Crystal	Symmetry	Case	Theory	Result	lab value
B20 cobalt monosilicide	-	-	r²SCAN	a-axis length 4.383 Å; mass density 6.865 g/cm^3; average nearest-neighbour interatomic distance 2.293 Å; minimum first-shell coordination distance d<sub>min</sub> of Si 2.293 Å; maximum first-shell bond length around silicon 2.712 Å	a = 4.447 Å (FeSi type (B20), X-ray diffraction), density = 6.58 g/cm³
HfPdAgAl	F-43m	at 5 GPa	HISS+SOC	density of states within about 0.2 eV of the Fermi energy 0.275 states/eV per atom; ⟨v<sub>F</sub>⟩ 6.742 10⁵ m/s	-